{"compound": "monoclinic Au2Ni2TeO6", "space_group": "C2/m", "system": "lattice fixed to that of Ag2Ni2TeO6", "method": "r2SCAN", "calculated band gap [eV]": 0.0}